DFT results

With r2SCAN + SOC, we obtain for n-type conduction in BaSrHfSnO₆ [F4̄3m, no. 216] a maximum power factor divided by relaxation time at 300 K of 6.2 ×10¹⁰ W/(m K² s), a maximum power factor divided by relaxation time at 600 K of 21 ×10¹⁰ W/(m K² s) and a maximum power factor divided by relaxation time at 900 K of 40 ×10¹⁰ W/(m K² s).
With B3LYP, we obtain for KCoO₂ [P4/nmm, no. 129] (+1% isotropic strain within the (001) plane) (remark: not the ground state; without LO-TO splitting) a top zone-centre optical mode of 784 1/cm.
With r2SCAN with HSE06 band edges, we obtain for interstitial H in rhombohedral LaAlO3 [R-3c] (in the growth that favours it most) (remark: further charges may be stable) a formation energy (EF = Eg/2) of 1.84 eV.
With r2SCAN, we obtain for LaIr₃B₂ [P6/mmm, no. 191] a maximum phonon energy of 85 meV.
Calculations on Ag3PdBr6Cl2 [C2/m] with r2SCAN+rVV10 yield a lightness in the CIE L*a*b* color space of 53, an a* of 11, a b* value of 5 and a metric chroma C*ab of 12.
Calculations on Cs2NbI2Cl4 [I4/mmm] with r2SCAN+rVV10 yield a magnetization of 0.038 T.
With HSE06, we obtain for Cu₂HgIn₂S₅ [Cm, no. 8] a calculated direct gap Eg^dir of 0.75 eV and a calculated Eg (with SOC) of 0.74 eV.
Calculations on Fr2MoOI5 [I4mm] (-3% uniaxial strain along [110]) with HSE06 (remark: not the ground state) yield an average lateral strain of 1.133 %.
Calculations on Cu₂Ga₂TeS₃ [C2, no. 5] with r2SCAN+rVV10 yield a formation energy per atom of -0.57 eV per atom.
Calculations on V₆IrSi [Pm3̄, no. 200] with r2SCAN yield a formation energy per atom of -0.52 eV per atom.
With optB86b-vdW, we obtain for Li₂Pd [R3̄m, no. 166] a magnetization M of 0.00 μB/atom.
With r2SCAN, we obtain for ordered Cs₀.₅Rb₀.₅Au [Amm2, no. 38] a volume of 38.2 A^3/atom.
With r2SCAN, we obtain for a (201)-oriented surface of ThPt₂Si₂ [P4/nmm, no. 129] a surface energy per unit area of 1.62 J m⁻².
Calculations on Ba₄OCl₆ [P6₃mc, no. 186] with r2SCAN+rVV10 yield a pressure derivative of the band gap of 44.7 meV/GPa, a calculated change in band gap per unit volumetric strain of -1.52 eV, a calculated dE_g^dir/d ln V of -1.75 eV and a bulk modulus of elasticity of 34.0 GPa.
With LDA, we obtain for Ba2Pt4CuGe3 [P-4m2] a density of electronic states g(E) within roughly 0.2 eV on either side of the Fermi level of 0.557 states/eV per atom.
Calculations on KSmP₂S₆ [P2₁, no. 4] with r2SCAN (remark: signs depend on the cell's orientation) yield a piezoelectric coefficient d34 of 5.8 pC/N and a piezoelectric coefficient d36 of 0.0 pC/N.
With r2SCAN, we obtain for TmPtGa5 [P4/mmm] a volumetric mass density of 9.39 g/cm^3, a signed distance to the hull of all other phases (positive above) of 16 meV atom⁻¹ and a total DOS at the Fermi energy of 0.33 per eV per atom.
With r2SCAN, we obtain for LuCuSeS [P3m1, no. 156] an absolute value of eQV_zz/h at the copper nucleus of 9.83 MHz, a highest nuclear quadrupole resonance frequency of copper of 4.92 MHz, an EFG Vzz (Se) of -8.80 ×10²¹ V/m², an EFG asymmetry (Se) of 0.00, an EFG Vzz (S) of 3.01 ×10²¹ V/m² and an EFG asymmetry (S) of 0.00.
With r2SCAN, we obtain for Co₄Pt₅ [I4/mmm, no. 139] a small-sphere absorption in water over the 400–700 nm range of 12 μm²/μm³ and a small-sphere absorption in water over the 700–1350 nm range of 2.5 μm²/μm³.
With DD-RSH-CAM, we obtain for a Fᵢ center in KBi₄F₁₃ [I4̄, no. 82] a (0/+1) thermodynamic transition level above the valence band edge of 2.36 eV, a (0/+1) thermodynamic transition level below the conduction band edge of 6.28 eV, a (-1/0) thermodynamic transition level above the valence band edge of 2.81 eV and a (-1/0) thermodynamic transition level below the conduction band edge of 5.84 eV.
Calculations on Rb₂K₃IO₆ [C2/m, no. 12] with r2SCAN yield an effective mass of holes at 20° to the c-axis of 5.6 m_e, a hole effective mass mh* at 20° from the (100) normal of 16 m_e and a b-axis hole effective mass of 43 m_e.
Calculations on n-type conduction in BaAg₂GeSeS₃ [Cm, no. 8] with HSE06 + SOC yield a Seebeck coefficient at 900 K and a carrier concentration of 1e+18 cm⁻³ of -450 μV K⁻¹, a Seebeck coefficient at 900 K and a carrier concentration of 1e+19 cm⁻³ of -258 μV K⁻¹ and a Seebeck coefficient at 900 K and a carrier concentration of 1e+20 cm⁻³ of -107 μV K⁻¹.
With HSE06+D3, we obtain for WS₂ [R3m, no. 160] a magnetization M of 0.00 μB/atom.
With SevenNet-0 (machine-learned potential), we obtain for MgIn₂ [Cmmm, no. 65] a lowest zone-centre optic mode frequency (negative when imaginary) of 18.67 1/cm.